Calculated properties

SrFe2Si2 [I4/mmm]
functional: GGA-PBEsol
density: 5.21 g/cc
total density of states (TDOS) at EF: 0.70 per eV per atom

elpasolite Cs2NaSbCl6
functional: r²SCAN+rVV10
density: 3.40 g/cc
energy above the lowest-energy combination of other phases: -4 meV/atom
cohesion energy: 3.20 eV per atom

LaZrBi [P4/nmm]
functional: GGA-PBE
density: 8.21 g/cc
energy above the lowest-energy combination of other phases: 107 meV/atom
cohesion energy: 4.92 eV per atom
total density of states (TDOS) at EF: 0.98 per eV per atom

LiFe2F6 [C2]
functional: r²SCAN+U
density: 3.96 g/cc

terbium chromate(V) [P21/c]
functional: r²SCAN+U
density: 6.19 g/cc
energy above the lowest-energy combination of other phases: 53 meV/atom

vacancy-ordered double perovskite cesium hexabromopalladate(IV)
functional: r²SCAN
density: 4.53 g/cc
cohesion energy: 2.68 eV per atom

ZrSnSe2S2 [P-3m1]
functional: r²SCAN+rVV10
density: 4.86 g/cc
energy above the lowest-energy combination of other phases: 9 meV/atom
cohesion energy: 4.61 eV per atom

Mg2PdGa [P63/mmc]
functional: GGA-PBEsol
density: 5.26 g/cc
total density of states (TDOS) at EF: 0.29 per eV per atom

LuBiCl6 [Amm2]
functional: r²SCAN+rVV10
density: 5.18 g/cc
cohesion energy: 3.78 eV per atom

Ba12Ho7AlO24 [R-3]
functional: HSE
density: 7.06 g/cc
energy above the lowest-energy combination of other phases: 33 meV/atom

BST50 [Cm]
functional: r²SCAN+rVV10
density: 5.61 g/cc
energy above the lowest-energy combination of other phases: 3 meV/atom
cohesion energy: 6.61 eV per atom

lead(II) oxide [P4/nmm]
functional: r²SCAN
density: 8.74 g/cc
energy above the lowest-energy combination of other phases: -196 meV/atom
cohesion energy: 4.08 eV per atom
experiment: density 9.3 g/cm³ (litharge (tetragonal)), cohesive energy 3.4214 eV per atom (red, 0 K)

Th3Rh2HgPb3 [P63mc], non-spin-polarized
functional: r²SCAN
density: 11.67 g/cc
cohesion energy: 4.79 eV per atom
total density of states (TDOS) at EF: 0.12 per eV per atom

CaSnN2 [R-3m]
functional: GGA-PBEsol
density: 4.136 g/cc
⟨dNN⟩: 2.038 Å
a: 3.758 Å
lattice constant c: 18.39 Å
average distance from the Sn site to its 2 nearest neighbors: 1.896 Å

ordered Sn0.5Ge0.5 [Pmma]
functional: r²SCAN
density: 5.506 g/cc
⟨dNN⟩: 2.599 Å
a: 4.314 Å
unit-cell parameter b: 4.338 Å
lattice constant c: 6.168 Å
average distance from the Sn site to its 4 nearest neighbors: 2.719 Å

arsenic trifluoride [P213]
functional: r²SCAN+D4
density: 2.96 g/cc
energy above the lowest-energy combination of other phases: 30 meV/atom

titanium diboride [Cmmm]
functional: r²SCAN
density: 4.55 g/cc
energy above the lowest-energy combination of other phases: 21 meV/atom
cohesion energy: 6.78 eV per atom
total density of states (TDOS) at EF: 0.06 per eV per atom
experiment: TiB2 (P6/mmm): density 4.45 g/cm³ (ceramic, commercial tile, bulk density), cohesive energy 445 kcal/mol (derived from formation enthalpy at 298 K)

LaRh3Ga2 [P6/mmm]
functional: r²SCAN
density: 9.29 g/cc
cohesion energy: 5.19 eV per atom
total density of states (TDOS) at EF: 0.53 per eV per atom

MnPt3O6 [Cmmm]
functional: r²SCAN+U
density: 10.69 g/cc
energy above the lowest-energy combination of other phases: -25 meV/atom

MnPd2O6 [P2/m]
functional: r²SCAN+U
density: 6.14 g/cc
energy above the lowest-energy combination of other phases: 38 meV/atom

alpha-PdBi2 [C2/m]
functional: r²SCAN+rVV10
density: 11.56 g/cc
energy above the lowest-energy combination of other phases: 8 meV/atom
cohesion energy: 3.39 eV per atom
total density of states (TDOS) at EF: 0.36 per eV per atom
experiment: density 11.5 g/cm³ (froodite, synthetic, measured)

LiPt [P-6m2]
functional: r²SCAN
density: 12.34 g/cc
cohesion energy: 4.27 eV per atom
total density of states (TDOS) at EF: 0.28 per eV per atom

alpha-PbO2-type germanium dioxide
functional: r²SCAN
density: 6.35 g/cc
energy above the lowest-energy combination of other phases: 36 meV/atom
cohesion energy: 4.97 eV per atom
experiment: GeO2 (amorphous, vitreous): density 3.637 g/cm³ (298 K); GeO2 (phase not stated): cohesive energy 5.01 eV per atom (heats of formation)

InGaTe5 [I-4]
functional: r²SCAN
density: 5.66 g/cc
energy above the lowest-energy combination of other phases: 5 meV/atom
cohesion energy: 2.68 eV per atom

SrRh2Zn2 [I4/mmm]
functional: r²SCAN
density: 7.45 g/cc
cohesion energy: 3.49 eV per atom
total density of states (TDOS) at EF: 0.37 per eV per atom

LiHCl2 [P-421m]
functional: optB86b-vdW
density: 1.81 g/cc
energy above the lowest-energy combination of other phases: 39 meV/atom

Rb2Li2HfSe4 [C2/m]
functional: r²SCAN
density: 4.89 g/cc
energy above the lowest-energy combination of other phases: 7 meV/atom
cohesion energy: 3.87 eV per atom

Li3Co2(PO4)(P2O7) [C2]
functional: r²SCAN+U
density: 3.39 g/cc
energy above the lowest-energy combination of other phases: 66 meV/atom

CsPoF5 [P4mm]
functional: GGA-PBEsol
density: 4.34 g/cc

cubic rubidium cadmium chloride [Pm-3m]
functional: r²SCAN
density: 3.57 g/cc
energy above the lowest-energy combination of other phases: 18 meV/atom
cohesion energy: 2.89 eV per atom

Rb3NiO2 [P3121]
functional: r²SCAN
density: 3.95 g/cc
energy above the lowest-energy combination of other phases: 15 meV/atom
cohesion energy: 3.20 eV per atom

YCu3Te3 [R-3]
functional: r²SCAN+rVV10
density: 6.72 g/cc
energy above the lowest-energy combination of other phases: 45 meV/atom
cohesion energy: 4.06 eV per atom
experiment: YCu3Te3 (trigonal, P-3): density 6.4 g/cm³ (directly measured, not X-ray)